DFT results

Compound	Space group	Method	Result
Ag$_2$Cs$_3$Br$_7$	No. 139	r2SCAN+rVV10	unit cell volume 814.1 Å³; number of atoms in the cell 24
NbAu2	I4/mmm	r2SCAN	unit cell volume 104.8 Å³; number of formula units Z 2
In$_2$TeSe	No. 8	rev-vdW-DF2	unit cell volume 529.2 Å³; number of formula units Z 4; volume per atom 33.08 Å³
Ga$_2$Pd$_8$Ge	No. 71	PBEsol	unit cell volume 323.7 Å³; number of atoms in the cell 22; volume per atom 14.71 Å³
In$_4$N$_3$As	No. 6	HSE06	unit cell volume (Z = 1) 145.1 Å³
ZnAgSrSi$_2$	No. 119	r2SCAN	unit cell volume (Z = 2) 195.5 Å³
Hf2ZrN	Pnna	r2SCAN	unit cell volume 283.6 Å³; number of atoms in the cell 16
In3GaTeSe3	Pm	r2SCAN	unit cell volume 225.9 Å³; number of atoms in the cell 8; volume per atom 28.24 Å³
NiVTi$_2$	No. 123	HSE06	unit cell volume (Z = 1) 56.10 Å³
Ru$_2$TiP$_2$	No. 139	rSCAN	unit cell volume (Z = 2) 141.2 Å³; volume per atom 14.12 Å³
Cs2Na2NiPdSe4	Pmm2	r2SCAN+rVV10	unit cell volume (10 atoms) 279.0 Å³; volume per atom 27.90 Å³
Ga$_2$Sc$_6$C	No. 225	r2SCAN	unit cell volume 697.0 Å³; number of formula units Z 4